{"compound": "Sc2IrO6", "space_group": "P42/mnm", "system": "at T = 600 K", "method": "DFT (r2SCAN)", "cubic anharmonic force as a percentage of the harmonic force at classical thermal displacements": 21, "percentage contribution of four-phonon processes to the scattering of heat-carrying phonons": 10, "wave-like tunneling share of κ_L in percent": 9}
{"compound": "BiIn3S4", "space_group": "Cc", "method": "HSE06 + spin-orbit coupling", "S (undoped, 600 K) [μV K⁻¹]": -715, "S (undoped, 900 K) [μV K⁻¹]": -528}
{"compound": "TiTaRh6", "space_group": "P4/mmm", "method": "DFT (r2SCAN)", "density of states at the Fermi level with spin-orbit coupling [per eV per atom]": 0.57, "cohesion energy calculated with SO coupling [eV per atom]": 6.13}
{"compound": "Ca3MgCuAg", "space_group": "I4/mmm", "method": "PET-OMat-S (machine-learned potential)", "heat of formation [eV per atom]": -0.13}
{"compound": "Y2LuGaO", "space_group": "P4/mmm", "system": "pressurized to 15 GPa", "method": "r2SCAN+rVV10", "theoretical energy band gap [eV]": 0.00}
{"compound": "WMnIr6", "space_group": "P4/mmm", "system": "(100) surface, ending in MnIr over 2 Ir and, on the other side, ending in 2 Ir over WIr", "method": "DFT (r2SCAN)", "mean E_surf [J m-2]": 2.92, "mean tensile surface stress averaged over in-plane directions [N/m]": 2.6}
{"compound": "ZrHgS2", "space_group": "R-3m", "method": "GW (G0W0 from r2SCAN)", "theoretical energy band gap [eV]": 1.26}
{"compound": "Pb2CdSSe2", "space_group": "Imm2", "system": "neutral antisite Se on the S sublattice, relative to the pure elements, supercell of 30 atoms", "method": "SevenNet-l3i5 (machine-learned potential)", "formation energy [eV]": -0.05}
{"compound": "Na3Tl3MnCl8", "space_group": "R-3m", "method": "r2SCAN+U+rVV10 shifted to the HSE06 gap", "refractive index n (λ → ∞)": 1.83, "electronic part of the relative permittivity (ε_el)": 3.33, "n(589 nm)": 1.87, "static electronic birefringence": 0.070, "birefringence (λ = 589 nm)": 0.077, "Abbe number": 26}
{"compound": "ReI3", "space_group": "P21/m", "system": "Br on I's site, site 2e at 0.46 0.25 0.56, in equilibrium with the phases into which the crystal would decompose", "method": "r2SCAN+rVV10 with HSE06 band edges", "defect formation energy at mid-gap [eV]": 0.53}
{"compound": "RhZnSn", "space_group": "F-43m", "system": "on the lattice of AgZnSn", "method": "DFT (PBEsol)", "intrinsic resistivity at 300 K [μΩ·cm]": 15.1}
{"compound": "CuMgTi(PO4)3", "space_group": "R3c", "method": "DFT (r2SCAN)", "electron effective mass m_n* (density of states) [m_e]": 17, "conduction-band effective DOS at 300 K [cm^-3]": 1.7e+21, "energy separation to the next conduction band of the same spin [eV]": 0.00, "hole effective mass [m_e]": 2.8, "density of states effective mass of holes [m_e]": 3.2, "effective density of states for holes at T = 300 K [cm^-3]": 1.4e+20}